First-principles data

With HSE06, we obtain for the Te$_{Sb}$ defect in Ti$_2$Pd$_2$AlSb (titanium palladium aluminum antimonide) in I$\bar{4}$2d (remark: further charges may be stable) a trap level E$_t$ − E$_v$ (0/+) of 0.85 eV and a trap depth E$_c$ − E$_t$ (0/+) of 0.02 eV.

With HSE06, we obtain for the Mo$_{Ga}$ defect in Ga$_2$O$_3$ glass (site average) (remark: this method failed its lab check; a learned potential made the glass; often metastable) a trap level E$_t$ − E$_v$ (−/0) of 4.76 eV and a trap depth E$_c$ − E$_t$ (−/0) of -1.01 eV.